First-principles data

Formula, Space group, Theory, Result
monoclinic C₃H₄N₂O₂, No. 15, r2SCAN+rVV10, DOS effective mass md* of the conduction band 1.9 m_0; effective density of states in the conduction band at 300 K 6.4e+19 per cm³; spacing of the two lowest CBs 0.40 eV; hole effective mass 4.9 m_0; density of states effective mass of holes 4.9 m_0; valence band effective density of states Nv at 300 K 2.7e+20 per cm³
orthorhombic Ag₂MgGeS₄, No. 31, r²SCAN, DOS effective mass md* of the conduction band 0.25 m_0; effective density of states in the conduction band at 300 K 3.1e+18 per cm³; spacing of the two lowest CBs 0.77 eV; hole effective mass 1.1 m_0; density of states effective mass of holes 1.8 m_0; valence band effective density of states Nv at 300 K 6e+19 per cm³
tetragonal YAcO₂Se, No. 99, r²SCAN, DOS effective mass md* of the conduction band 1.2 m_0; effective density of states in the conduction band at 300 K 3.5e+19 per cm³; spacing of the two lowest CBs 1.50 eV; hole effective mass 1.1 m_0; density of states effective mass of holes 2.5 m_0; valence band effective density of states Nv at 300 K 9.9e+19 per cm³
monoclinic Ba₂CrO₄, No. 14, r2SCAN+U, DOS effective mass md* of the conduction band 1.5 m_0; effective density of states in the conduction band at 300 K 4.7e+19 per cm³; CB1–CB2 separation within the CBM spin channel 0.14 eV; hole effective mass 6.0 m_0; density of states effective mass of holes 5.2 m_0; valence band effective density of states Nv at 300 K 3e+20 per cm³